Calculated properties

Ta4MoRuC2N4 (Cm, No. 8) was studied in DFT-PBEsol, where its conventional cell volume equals 269.7 Å³ and its number of formula units Z equals 2. Within r²SCAN+U, TiV2O4 (P63mc, No. 186) is found to have a conventional cell volume of 314.7 Å³, a number of atoms in the cell of 28 and a volume per atom of 11.24 Å³. Within DFT (r2SCAN), Co2CuTe (P-3m1, No. 164) is found to have a cell volume V of 139.7 Å³ and a number of formula units Z of 2. CoTi (Pm-3m, No. 221) was studied in revTPSS, where its cell volume (2 atoms) equals 25.71 Å³. Within DFT-PBE, AgIn (P4/mmm, No. 123) is found to have a unit-cell volume of 42.89 Å³ and a number of atoms in the cell of 2. Within PET-OMAD-S (machine-learned potential), IrBiS (P213, No. 198) is found to have a cell volume of 230.4 Å³ and a number of atoms in the cell of 12. SrFe2As2 (I4/mmm, No. 139) was studied in DFT-PBEsol, where its unit cell volume (Z = 2) equals 173.2 Å³. Within EAM (force field), PdNiCu2 (R-3m, No. 166) is found to have a cell volume V (hexagonal axes, 12 atoms) of 151.0 Å³. NiPS (P213) was studied in DFT (r2SCAN), where its cell volume (Z = 4) equals 170.0 Å³. Within revPBE, klockmannite CuSe (P63/mmc, No. 194) is found to have a unit cell volume (Z = 6) of 253.4 Å³. Sr2NpVO6 (P21/c, No. 14) was studied in DFT (r2SCAN), where its volume of the conventional unit cell equals 270.6 Å³ and its number of atoms in the cell equals 20. Within hybrid DFT (HSE06), CaYZn (Cm, No. 8) is found to have a volume of the conventional unit cell of 173.2 Å³ and a number of formula units Z of 2.